When Zr6RuTe2 in No. 189 is calculated with r2SCAN meta-GGA, the orbital-resolved DOS at E_F for Zr 4d (eV⁻¹ per Zr atom) is 0.80, the orbital-resolved DOS at E_F for Ru 4d (eV⁻¹ per Ru atom) is 0.48, the orbital-resolved DOS at E_F for Te 5s (eV⁻¹ per Te atom) is 0.009 and the orbital-resolved DOS at E_F for Te 5p (eV⁻¹ per Te atom) is 0.045.
We ran r2SCAN meta-GGA on Ca2La3Ir2 in No. 12 and found that its orbital-resolved DOS at E_F for Ca 3d (eV⁻¹ per Ca atom) is 0.44, its orbital-resolved DOS at E_F for La 5d (eV⁻¹ per La atom) is 0.87, its orbital-resolved DOS at E_F for La 4f (eV⁻¹ per La atom) is 0.061 and its orbital-resolved DOS at E_F for Ir 5d (eV⁻¹ per Ir atom) is 0.20.
When Y3ZnAl3Sn2 in No. 189 is calculated with r2SCAN meta-GGA, the orbital-resolved DOS at E_F for Y 4d (eV⁻¹ per Y atom) is 0.73, the orbital-resolved DOS at E_F for Zn 3d (eV⁻¹ per Zn atom) is 0.017, the orbital-resolved DOS at E_F for Al 3p (eV⁻¹ per Al atom) is 0.20, the orbital-resolved DOS at E_F for Sn 5s (eV⁻¹ per Sn atom) is 0.007 and the orbital-resolved DOS at E_F for Sn 5p (eV⁻¹ per Sn atom) is 0.21.
We ran r2SCAN meta-GGA on LiPrSn in No. 186 and found that its orbital-resolved DOS at E_F for Pr 5d (eV⁻¹ per Pr atom) is 0.43, its orbital-resolved DOS at E_F for Sn 5s (eV⁻¹ per Sn atom) is 0.002 and its orbital-resolved DOS at E_F for Sn 5p (eV⁻¹ per Sn atom) is 0.095.